r²SCAN gives skutterudite Co2Ge3S3(10-11) surface (Ge2S2-terminated, with GeS2 beneath and, on the other side, GeS2-terminated, with Ge, pattern: 2 of 2 that end so beneath) a mean specific surface energy of 1.02 J/m^2 and an average isotropic surface stress (positive = tensile) of 0.1 N/m. r²SCAN gives tetragonal ZrAl3(001) surface (terminated by 2 Al, with Al beneath and, on the other side, Al-terminated, with Zr beneath) a mean specific surface energy of 1.70 J/m^2 and an average isotropic surface stress (positive = tensile) of -0.1 N/m. r²SCAN predicts that Y4Pd3Si(001) surface (#25) (Y-terminated, with Si beneath and, on the other side, Y-terminated, with Pd, Pd, Y, Y and Pd beneath) has a mean specific surface energy of 0.96 J/m^2 and an average isotropic surface stress (positive = tensile) of 1.1 N/m. r²SCAN gives the (10-10) surface of SrNi3Ge2 (P63/mmc) (ending in SrNi over NiGe and, on the other side, ending in NiGe over NiGe) a mean specific surface energy of 1.57 J/m^2 and an average isotropic surface stress (positive = tensile) of 0.3 N/m. r²SCAN+rVV10 gives Ca3MgNi2(201) surface (#12) (Ca-terminated, with Mg and 2 Ni beneath and, on the other side, Ca-terminated, with Ca and Ni beneath) a mean specific surface energy of 0.67 J/m^2 and an average isotropic surface stress (positive = tensile) of 0.0 N/m. r²SCAN+rVV10 predicts that InAlSb2(100) surface (#115) (InSb-terminated, with AlSb beneath and, on the other side, AlSb-terminated, with InSb beneath) has a mean specific surface energy of 0.65 J/m^2, an energy of the lowest unoccupied surface state below the CBM of 0.26 eV and an average isotropic surface stress (positive = tensile) of 0.5 N/m. r²SCAN predicts that Ni4Sn3Sb(011) surface (#25) (Sn-terminated, with 2 Ni, Sn and Sb beneath and, on the other side, Sn-terminated, with 2 Ni and Sb beneath) has a mean specific surface energy of 1.40 J/m^2 and an average isotropic surface stress (positive = tensile) of 1.1 N/m. r²SCAN predicts that the (101) surface of CaPdAgGe2 (I-4m2) (ending in Ca over Pd and, on the other side, ending in Ag over Ge) has a mean specific surface energy of 0.96 J/m^2 and an average isotropic surface stress (positive = tensile) of 0.8 N/m.